Calculations on the a-Zr0.9La0.1O1.95/GaN interface with r2SCAN with hybrid band edges (remark: a learned potential made the glass) yield a ΔE_v (hole barrier) of 1.132 eV.
With r2SCANh, we obtain for SnTi15Sr8Ba8O48 (#44) a net magnetization of 0.00 μB/atom.
Calculations on AlIn2PAs2 (#156) with HSE12s yield an effective mass of electrons of 0.09 m_0.
With G0W0 from r2SCAN, we obtain for Mo4VSi3 (#140) an inelastic lifetime τ of 2 eV electrons in the G0W0 approximation of 5.7 fs, a G0W0 electron inelastic scattering length at 2 eV of 1.3 nm, a G0W0 electron inelastic scattering length at 5 eV of 0.6 nm, a G0W0 quasiparticle lifetime of holes 2 eV below the Fermi level of 7.4 fs and an inelastic mean free path (IMFP) of 2 eV holes from G₀W₀ of 1.5 nm.